Within r2SCAN meta-GGA, Y₂WO₃(SeO₃)₃ (P1̄) is found to have a tungsten electric field gradient (V_zz) of 24.3 ×10²¹ V/m² and an asymmetry parameter of the electric field gradient at W of 0.71.

Within r²SCAN+rVV10, C2H8BiGeNS4 (P21) is found to have a nitrogen electric field gradient (V_zz) of -2.08 ×10²¹ V/m², an asymmetry parameter of the electric field gradient at N of 0.97, an unsigned quadrupole coupling constant (QCC) of N of 1.03 MHz, a highest NQR transition frequency for N of 1.02 MHz, a bismuth electric field gradient (V_zz) of 9.90 ×10²¹ V/m² and an asymmetry parameter of the electric field gradient at Bi of 0.91.

Within r2SCAN meta-GGA, Sc₃Mg₂Ni₂ (Cmmm) is found to have a magnesium electric field gradient (V_zz) of -0.87 ×10²¹ V/m², an asymmetry parameter of the electric field gradient at Mg of 0.04, an unsigned quadrupole coupling constant (QCC) of Mg of 4.21 MHz, a highest NQR transition frequency for Mg of 1.26 MHz, a nickel electric field gradient (V_zz) of 4.25 ×10²¹ V/m² and an asymmetry parameter of the electric field gradient at Ni of 0.81.

Within r²SCAN+rVV10, TlBr₂Cl (Pnna) is found to have a chlorine electric field gradient (V_zz) of 15.5 ×10²¹ V/m², an asymmetry parameter of the electric field gradient at Cl of 0.69, an unsigned quadrupole coupling constant (QCC) of Cl of 30.6 MHz and a highest NQR transition frequency for Cl of 16.5 MHz.

Within r2SCAN meta-GGA, ordered TiPdGa₀.₅Al₀.₅ (P6̄m2) is found to have a titanium electric field gradient (V_zz) of -3.91 ×10²¹ V/m², an asymmetry parameter of the electric field gradient at Ti of 0.02, an unsigned quadrupole coupling constant (QCC) of Ti of 23.4 MHz, a highest NQR transition frequency for Ti of 5.01 MHz, a gallium electric field gradient (V_zz) of 8.56 ×10²¹ V/m² and an asymmetry parameter of the electric field gradient at Ga of 0.01.

iron(III) tantalate (Pbcn) was studied in r²SCAN+U, where its iron electric field gradient (V_zz) equals -3.17 ×10²¹ V/m², its asymmetry parameter of the electric field gradient at Fe equals 0.98, its tantalum electric field gradient (V_zz) equals 21.2 ×10²¹ V/m², its asymmetry parameter of the electric field gradient at Ta equals 0.74, its unsigned quadrupole coupling constant (QCC) of Ta equals 1626 MHz and its highest NQR transition frequency for Ta equals 328 MHz.

Ba₄YRe₂O₁₂ (R3̄m) was studied in r2SCAN meta-GGA, where its yttrium electric field gradient (V_zz) equals -0.21 ×10²¹ V/m², its asymmetry parameter of the electric field gradient at Y equals 0.00, its rhenium electric field gradient (V_zz) equals 3.62 ×10²¹ V/m², its asymmetry parameter of the electric field gradient at Re equals 0.00, its unsigned quadrupole coupling constant (QCC) of Re equals 170 MHz and its highest NQR transition frequency for Re equals 51.0 MHz.

La₆As₂P₃Te (C2/m) was studied in r²SCAN+rVV10, where its arsenic electric field gradient (V_zz) equals 0.38 ×10²¹ V/m², its asymmetry parameter of the electric field gradient at As equals 0.85, its unsigned quadrupole coupling constant (QCC) of As equals 2.88 MHz, its highest NQR transition frequency for As equals 1.60 MHz, its tellurium electric field gradient (V_zz) equals -1.26 ×10²¹ V/m² and its asymmetry parameter of the electric field gradient at Te equals 0.14.

HgVAsO₆ (P312) was studied in r2SCAN meta-GGA, where its oxygen electric field gradient (V_zz) equals -6.93 ×10²¹ V/m², its asymmetry parameter of the electric field gradient at O equals 0.93, its unsigned quadrupole coupling constant (QCC) of O equals 4.29 MHz and its highest NQR transition frequency for O equals 1.15 MHz.

Ba₂CuGa₃ (Pmm2) was studied in r2SCAN meta-GGA, where its copper electric field gradient (V_zz) equals 5.03 ×10²¹ V/m², its asymmetry parameter of the electric field gradient at Cu equals 0.52, its unsigned quadrupole coupling constant (QCC) of Cu equals 26.7 MHz and its highest NQR transition frequency for Cu equals 14.0 MHz.

CsSnI₂Br perovskite (P4/mmm) was studied in r²SCAN+rVV10, where its iodine electric field gradient (V_zz) equals 36.4 ×10²¹ V/m², its asymmetry parameter of the electric field gradient at I equals 0.05, its unsigned quadrupole coupling constant (QCC) of I equals 606 MHz, its highest NQR transition frequency for I equals 182 MHz, its bromine electric field gradient (V_zz) equals 25.6 ×10²¹ V/m² and its asymmetry parameter of the electric field gradient at Br equals 0.00.

Ba₂Pd₆Bi (C2/m) was studied in r2SCAN meta-GGA, where its barium electric field gradient (V_zz) equals 3.24 ×10²¹ V/m², its asymmetry parameter of the electric field gradient at Ba equals 0.53, its unsigned quadrupole coupling constant (QCC) of Ba equals 18.5 MHz, its highest NQR transition frequency for Ba equals 9.67 MHz, its bismuth electric field gradient (V_zz) equals -3.95 ×10²¹ V/m² and its asymmetry parameter of the electric field gradient at Bi equals 0.61.

Within r2SCAN meta-GGA, Ti4InSiN2 (P-6m2) is found to have a nitrogen electric field gradient (V_zz) of 0.04 ×10²¹ V/m².

BaMn(PO₄)₂ (C2/m) was studied in r²SCAN+U, where its barium electric field gradient (V_zz) equals -11.9 ×10²¹ V/m², its asymmetry parameter of the electric field gradient at Ba equals 0.24, its unsigned quadrupole coupling constant (QCC) of Ba equals 68.2 MHz, its highest NQR transition frequency for Ba equals 34.4 MHz, its manganese electric field gradient (V_zz) equals -2.38 ×10²¹ V/m² and its asymmetry parameter of the electric field gradient at Mn equals 0.21.

SrCa5Bi6 (P2/m) was studied in r²SCAN+rVV10, where its strontium electric field gradient (V_zz) equals 2.50 ×10²¹ V/m², its asymmetry parameter of the electric field gradient at Sr equals 0.86, its unsigned quadrupole coupling constant (QCC) of Sr equals 18.4 MHz and its highest NQR transition frequency for Sr equals 2.88 MHz.

Mn₂Ni₃Ir₃ (Pmmm) was studied in r2SCAN meta-GGA, where its manganese electric field gradient (V_zz) equals 1.24 ×10²¹ V/m², its unsigned quadrupole coupling constant (QCC) of Mn equals 9.87 MHz and its highest NQR transition frequency for Mn equals 2.93 MHz.

Sr₃BiS₄ (I4/mmm) was studied in r²SCAN+rVV10, where its bismuth electric field gradient (V_zz) equals 97.3 ×10²¹ V/m², its asymmetry parameter of the electric field gradient at Bi equals 0.00, its unsigned quadrupole coupling constant (QCC) of Bi equals 993 MHz and its highest NQR transition frequency for Bi equals 166 MHz.

NaInSi₂O₆ clinopyroxene was studied in r2SCAN meta-GGA, where its sodium electric field gradient (V_zz) equals 1.46 ×10²¹ V/m², its asymmetry parameter of the electric field gradient at Na equals 0.84, its unsigned quadrupole coupling constant (QCC) of Na equals 3.67 MHz, its highest NQR transition frequency for Na equals 2.04 MHz, its indium electric field gradient (V_zz) equals 2.09 ×10²¹ V/m² and its asymmetry parameter of the electric field gradient at In equals 0.32.

Within r2SCAN meta-GGA, MnTiN₂ (I4₁/amd) is found to have a manganese electric field gradient (V_zz) of 0.09 ×10²¹ V/m², an asymmetry parameter of the electric field gradient at Mn of 0.00, an unsigned quadrupole coupling constant (QCC) of Mn of 0.723 MHz, a highest NQR transition frequency for Mn of 0.217 MHz, a titanium electric field gradient (V_zz) of 1.45 ×10²¹ V/m² and an asymmetry parameter of the electric field gradient at Ti of 0.00.

Within r2SCAN meta-GGA, CsBiCr2O8 (C2/m) is found to have a cesium electric field gradient (V_zz) of -9.16 ×10²¹ V/m², an asymmetry parameter of the electric field gradient at Cs of 0.43, an unsigned quadrupole coupling constant (QCC) of Cs of 0.759 MHz, a highest NQR transition frequency for Cs of 0.160 MHz, a bismuth electric field gradient (V_zz) of 3.90 ×10²¹ V/m² and an asymmetry parameter of the electric field gradient at Bi of 0.27.

Fe2(SeO3)3 (P63/m) was studied in r²SCAN+U, where its iron electric field gradient (V_zz) equals 1.19 ×10²¹ V/m², its asymmetry parameter of the electric field gradient at Fe equals 0.00, its selenium electric field gradient (V_zz) equals -36.3 ×10²¹ V/m² and its asymmetry parameter of the electric field gradient at Se equals 0.04.

Within r2SCAN meta-GGA, InCm₂SbO₇ (Imma) is found to have an indium electric field gradient (V_zz) of 9.77 ×10²¹ V/m², an asymmetry parameter of the electric field gradient at In of 0.93, an unsigned quadrupole coupling constant (QCC) of In of 182 MHz, a highest NQR transition frequency for In of 28.2 MHz, an antimony electric field gradient (V_zz) of 11.8 ×10²¹ V/m² and an asymmetry parameter of the electric field gradient at Sb of 0.33.

SrYCuTe₃ (Pnma) was studied in r²SCAN+rVV10, where its strontium electric field gradient (V_zz) equals -1.91 ×10²¹ V/m², its asymmetry parameter of the electric field gradient at Sr equals 0.23, its unsigned quadrupole coupling constant (QCC) of Sr equals 14.1 MHz, its highest NQR transition frequency for Sr equals 2.34 MHz, its yttrium electric field gradient (V_zz) equals 0.65 ×10²¹ V/m² and its asymmetry parameter of the electric field gradient at Y equals 0.89.

Within r2SCAN meta-GGA, Hf₃RhPd₂Ga₃ (P6̄) is found to have a hafnium electric field gradient (V_zz) of 9.54 ×10²¹ V/m², an asymmetry parameter of the electric field gradient at Hf of 0.18, an unsigned quadrupole coupling constant (QCC) of Hf of 778 MHz, a highest NQR transition frequency for Hf of 166 MHz, a rhodium electric field gradient (V_zz) of 14.8 ×10²¹ V/m² and an asymmetry parameter of the electric field gradient at Rh of 0.00.